First-principles data

| crystal | space group | case | method | remark | result |
|---|---|---|---|---|---|
| ZnTi4N3 | P63/mmc | - | r²SCAN | - | proportion of the positive part of the thermal expansion coefficient α at 300 K cancelled by phonons with Grüneisen parameter γ < 0, from the r2SCAN functional 0.00 %; direction-averaged CLTE at 300 K (full QHA with r2SCAN) 8.1 ×10⁻⁶ K⁻¹ |
| Rb2NiBr5 | I4mm | (100) surface, 11.1 Å film | HSE | - | magnetization M 0.12 μB/atom |
| Y<sub>4</sub>MnN<sub>5</sub> | C2/m | - | r²SCAN | - | density 5.92 g/cm³; cohesive energy (E<sub>coh</sub>) 6.05 eV/atom |
| Hf3ScTa4Ga4 | I4mm | - | GGA-PBEsol | - | near-Fermi-level density of states (DOS, window half-width ≈ 0.4 eV) 0.763 states/eV per atom; highest zone-center phonon frequency of the computed cell 237.8 cm⁻¹; E<sub>mix</sub> (ref. ScTaGa and HfTaGa, both P4/nmm) 12.96 meV/atom |
| non-crystalline (B<sub>2</sub>O<sub>3</sub>)<sub>0.527</sub>(MgO)<sub>0.321</sub>(SiO<sub>2</sub>)<sub>0.153</sub> | - | - | r²SCAN+rVV10 | a learned potential made the glass | P-wave velocity V<sub>P</sub> 5.41 km/s; shear sound velocity 2.94 km/s |
| Eu<sub>8</sub>In<sub>3</sub> | P-1 | - | r²SCAN | - | C24 0.5 GPa; C25 5.0 GPa; C26 -0.8 GPa; C34 -0.5 GPa; C35 -2.3 GPa; C36 0.4 GPa |
| C6H24I2N4O2 | P21/c | - | r²SCAN+rVV10 | - | occupation n_2p per C atom 2.9; carbon 2p band centre (filled states only, valence band top at zero) -5.57 eV; occupation n_1s per H atom 0.6; hydrogen 1s band centre (filled states only, valence band top at zero) -6.32 eV; occupation n_2p per O atom 5.0; oxygen 2p band centre (filled states only, valence band top at zero) -4.29 eV |
| La2Y3Si4 | P21/c | - | r²SCAN | - | mean-field transition temperature T<sub>MF</sub> 67 K; paramagnetic Curie–Weiss temperature 66 K; spin wave (SW) bandwidth W<sub>SW</sub> 215 meV |
| MnCo<sub>4</sub>Al<sub>5</sub> | P4/mmm | - | r²SCAN | - | largest sphere-integrated spin magnetisation 2.74 Bohr magnetons |
| La<sub>12</sub>Ru<sub>6</sub>In | Im-3 | - | r²SCAN | - | interstitial electron count per f.u. 0.52 |
| HfTi<sub>5</sub>Pt<sub>6</sub> | Cmmm | - | r²SCAN | - | mean atomic volume 15.8 Å³/atom |
| CaLu2O4 | Fd-3m | holes | r²SCAN+SOC | The holes are so heavy that they may hop rather than move in bands, which the calculation assumes | Seebeck coefficient at 900 K and a carrier concentration of 1e+18 cm⁻³ 871 uV/K; Seebeck coefficient at 900 K and a carrier concentration of 1e+19 cm⁻³ 672 uV/K; Seebeck coefficient at 900 K and a carrier concentration of 1e+20 cm⁻³ 474 uV/K; Seebeck coefficient at 900 K and a carrier concentration of 1e+21 cm⁻³ 278 uV/K |